First-principles data

With r²SCAN, we obtain for Li5MgAu6 in P2/m a principal EFG component V_zz at the Mg site of 0.21 ×10²¹ V/m², an abs(C_Q) for Mg of 0.991 MHz and a frequency of the uppermost Mg NQR line of 0.295 MHz.

With r²SCAN, we obtain for Li4CrVTe2O12 in P1 a Cr-site μ_spin magnitude (incl. SOC) of 2.35 μ_B and a total m_s (with SOC) of 3.00 μB per formula unit.

With r²SCAN+rVV10, we obtain for single-layer WSe2 supported on NbN(100) an interlayer distance of 2.964 angstrom, a work function Φ of the contact of 3.120 eV and an E_vac(with sheet) − E_vac(without sheet) of 0.722 eV.

With HSE06, we obtain for CsLiGeF6 in P312, #149 (+3% biaxial strain in the (0001) plane) a cell length a of 5.387 angstrom, a c of 6.390 angstrom, a crystal density of 3.376 g/cm^3, an average nearest-neighbor distance of 1.978 angstrom, a shortest F–X distance (X in the first shell) of 1.809 angstrom and a largest F–ligand distance in the first coordination shell of 1.809 angstrom.

Calculations on K2ZnSn2Se6 in P4/ncc, #130 with r²SCAN+rVV10 yield an electron effective mass of 0.64 mₑ.

Calculations on Li2CePN in I4/mcm with r²SCAN shifted to the HSE06 gap yield a calculated absorption threshold measured from the band-gap energy of 0.31 eV, a direct absorption edge (α = 10 μm⁻¹) of 1.71 eV, a direct contribution to the absorption coefficient at 589 nm of 16 per μm and a maximum theoretical PV efficiency for a 0.5-micrometer-thick absorber (direct absorption only) of 19.8 %.

Calculations on Gd2Mo3O12 in C2/c with r²SCAN yield a saturation magnetic polarisation J_s of 0.70 T.

With r²SCAN+rVV10, we obtain for R-3m KSmS2(10-14) on Pm-3m BaSnO3(110) a work of separation (WoS) of 0.856 J/m2, a shortest interatomic distance across the interface of 2.31 angstrom and an interfacial dipole of 0.0111 eV.